DFT results

O7Sr3TcTi in I4mm
functional: r2SCAN linear response
magnon bandwidth from linear-response theory: 247 meV
paramagnetic Curie temperature θ_p from linear-response theory: -1092 K
spin-wave velocity (linear response): 105.7 km s⁻¹

PbFe2Te4 in C2/m
functional: r2SCAN linear response
magnon bandwidth from linear-response theory: 188 meV
paramagnetic Curie temperature θ_p from linear-response theory: -1869 K
spin-wave velocity (linear response): 80.3 km s⁻¹